HSE06 run on Al2O3 (alumina), Sb hopping between interstitial positions, corundum, q = -1 (remark: In r2SCAN a form with the displaced host atom further from the guest, or the host further rearranged, lies up to 0.2 eV below the lowest compact form; this method missed its lab check) finished: migration barrier in all three dimensions = 1.04 eV